Al3SbTi12 (space group Pmmm); r2SCAN; Vzz(Sb): 1.96 ×10²¹ V/m²; quadrupole asymmetry parameter for antimony: 0.04; unsigned quadrupole coupling constant (QCC) of Sb: 25.7 MHz; Sb NQR frequency ν_NQR (highest line): 7.70 MHz
GeHf2Rh (space group P21/m); r2SCAN; Vzz(Rh): 7.59 ×10²¹ V/m²; quadrupole asymmetry parameter for rhodium: 0.46; Vzz(Ge): 4.61 ×10²¹ V/m²; quadrupole asymmetry parameter for germanium: 0.13; unsigned quadrupole coupling constant (QCC) of Ge: 21.8 MHz; Ge NQR frequency ν_NQR (highest line): 3.63 MHz
cubic perovskite BRh3Y; r2SCAN; Vzz(Y): 0.00 ×10²¹ V/m²; Vzz(Rh): -3.73 ×10²¹ V/m²; quadrupole asymmetry parameter for rhodium: 0.00; Vzz(B): 0.00 ×10²¹ V/m²
Be3Ni4Si (space group R-3m); r2SCAN; Vzz(Si): -0.36 ×10²¹ V/m²; quadrupole asymmetry parameter for silicon: 0.00